{"compound": "AlCu3Zr2", "space_group": "P6_3/mmc", "method": "r²SCAN", "Cu NQCC (absolute value) [MHz]": 2.95, "highest ν_NQR(Cu) [MHz]": 1.53, "EFG Vzz (Al) [×10²¹ V/m²]": 0.70, "(Vxx − Vyy)/Vzz at the Al site": 0.00, "Al NQCC (absolute value) [MHz]": 2.47, "highest ν_NQR(Al) [MHz]": 0.740}
{"compound": "Ag2LaBa", "space_group": "P4/mmm", "method": "r²SCAN", "La NQCC (absolute value) [MHz]": 25.1, "highest ν_NQR(La) [MHz]": 5.39, "EFG Vzz (Ag) [×10²¹ V/m²]": -3.61, "(Vxx − Vyy)/Vzz at the Ag site": 0.00}
{"compound": "Zn11CuMg", "space_group": "C2/m", "method": "r²SCAN", "Cu NQCC (absolute value) [MHz]": 4.88, "highest ν_NQR(Cu) [MHz]": 2.44}
{"compound": "nickel thiocyanate", "space_group": "C2/m", "method": "r²SCAN+rVV10", "S NQCC (absolute value) [MHz]": 34.4, "highest ν_NQR(S) [MHz]": 17.3}
{"compound": "aravaipaite (Pb3AlF9·H2O)", "space_group": "P-1", "method": "r²SCAN", "O NQCC (absolute value) [MHz]": 7.55, "highest ν_NQR(O) [MHz]": 2.04}
{"compound": "LaMgGeF", "space_group": "P4/nmm", "method": "r²SCAN", "Mg NQCC (absolute value) [MHz]": 1.12, "highest ν_NQR(Mg) [MHz]": 0.337, "EFG Vzz (Ge) [×10²¹ V/m²]": 4.17, "(Vxx − Vyy)/Vzz at the Ge site": 0.00, "Ge NQCC (absolute value) [MHz]": 19.8, "highest ν_NQR(Ge) [MHz]": 3.29}
{"compound": "AgCuBa2As2", "space_group": "P-6m2", "method": "r²SCAN+rVV10", "Cu NQCC (absolute value) [MHz]": 49.8, "highest ν_NQR(Cu) [MHz]": 24.9, "EFG Vzz (Ag) [×10²¹ V/m²]": 23.8, "(Vxx − Vyy)/Vzz at the Ag site": 0.00}
{"compound": "Ba2RuO6H", "space_group": "Cm", "method": "r²SCAN", "Ru NQCC (absolute value) [MHz]": 125, "highest ν_NQR(Ru) [MHz]": 34.3, "EFG Vzz (H) [×10²¹ V/m²]": 4.19, "(Vxx − Vyy)/Vzz at the H site": 0.02, "H NQCC (absolute value) [MHz]": 0.290, "highest ν_NQR(H) [MHz]": 0.218}